Computed values

YHBr₂ [P6₃/mmc] (biaxial ε∥ = -1.2%, (0001) plane) was studied in B3PW91, where its calculated Eg (direct) equals 5.100 eV.
Within r2SCAN, SrAu2Ge2 [P4/nmm] is found to have an electric field gradient Vzz at Sr of 1.62 ×10²¹ V/m², a Sr quadrupolar asymmetry parameter ηQ of 0.00, an unsigned quadrupole coupling constant (QCC) of Sr of 11.9 MHz and a position of the highest-frequency peak in the strontium NQR spectrum of 1.99 MHz.
Within r2SCAN+U+rVV10, PbCdMnCl₆ [P-31c] is found to have an electric field gradient Vzz at Pb of -0.185 ×10²¹ V/m², a Pb quadrupolar asymmetry parameter ηQ of 0.00, an electric field gradient Vzz at Cd of 0.89 ×10²¹ V/m², a Cd quadrupolar asymmetry parameter ηQ of 0.00, an electric field gradient Vzz at Mn of 0.039 ×10²¹ V/m² and a Mn quadrupolar asymmetry parameter ηQ of 0.00.
La2Au3AgAl4 [C222] was studied in optB86b-vdW, where its density of states within about 0.4 eV of the Fermi energy equals 0.553 states/eV per atom.
the ScInO (10-11) surface [R-3m] (t_film = 11.8 Å) was studied in v2-sregTM (remark: doubtful), where its density of states within about 0.2 eV of the Fermi energy equals 0.272 states/eV per atom.
rhombohedral RbSmSe₂ (10-14) grown on monoclinic SrGa₄O₇ (001) was studied in r2SCAN+rVV10, where its work of separation (WoS) equals 0.85 J/m^2, its shortest distance across the interface equals 2.24 Å and its interface dipole potential equals -0.83 eV.
NiSeO₄ [Cmcm] was studied in r2SCAN+U, where its highest magnetic moment on any atom equals 1.72 Bohr magnetons, its μ0M equals 0.00 T and its ferromagnetic stabilization energy relative to the lowest competing magnetic order equals -12 meV per magnetic atom.
Within r2SCAN, BaIn2O4 [P21/c] is found to have an O 2p orbital occupancy per atom of 5.1 and a barycentre of the filled part of the O 2p band referenced to the valence band edge Ev of -1.74 eV.
Within r2SCAN+rVV10, Au₆AlP₃ [P-3] is found to have a density ρ of 11.51 g/cm3, an E_hull (compound itself excluded from the hull) of 142 meV atom⁻¹, an atomisation energy per atom of 3.78 eV/atom and an electronic density of states at the Fermi level N(EF) of 0.23 per eV per atom.
Within r2SCAN, La4IrAg3 [P4/mmm] is found to have a La 5d orbital occupancy per atom of 2.2, a centroid of the occupied La 5d PDOS (EF = 0) of -2.04 eV, a La 4f orbital occupancy per atom of 0.2, a centroid of the occupied La 4f PDOS (EF = 0) of -1.74 eV, an Ir 5d orbital occupancy per atom of 8.0 and a centroid of the occupied Ir 5d PDOS (EF = 0) of -2.38 eV.
Measurements on In2O3 (Ia-3) find an electronic permittivity of 3.95. Within PBEsol, bixbyite In₂O₃ (structure relaxed at the r²SCAN level) (remark: on the structure from r²SCAN) is found to have a high-frequency dielectric constant of 4.91.
Within r2SCAN, SrGd₂F₈ [C2/m] is found to have an average spin moment per Gd atom including induced moments of 7 Bohr magnetons.
Within r2SCAN+rVV10, MoS2 [P-6m2] is found to have an area-normalized exfoliation energy of 19.9 meV Å⁻², an exfoliation energy per atom of 58 meV atom⁻¹, an exfoliation energy for a more favorable stacking order of 22.7 meV Å⁻² and a monolayer ionization energy of 6.16 eV.
Sn₃Si₄Ge₂C₃ [Cm] was studied in r2SCAN, where its average Ge nearest-neighbor distance equals 2.001 Å and its average Si nearest-neighbor distance equals 2.197 Å.
Within r2SCAN, Hf2TiGa2 [P4/mbm] is found to have a N(EF) with SOC of 0.58 per eV per atom.
Nb₅Ge₂As [I4/mcm] was studied in r2SCAN, where its electric field gradient Vzz at Ge equals 7.72 ×10²¹ V/m², its Ge quadrupolar asymmetry parameter ηQ equals 0.53, its unsigned quadrupole coupling constant (QCC) of Ge equals 36.6 MHz, its position of the highest-frequency peak in the germanium NQR spectrum equals 5.96 MHz, its electric field gradient Vzz at As equals 6.26 ×10²¹ V/m² and its As quadrupolar asymmetry parameter ηQ equals 0.00.